- Dy$_2$O$_2$Te (space group C2/c): a learned potential energy of the lowest competing structure found in a search relative to this crystal (both relaxed with a machine-learning potential, not DFT) 6 meV/atom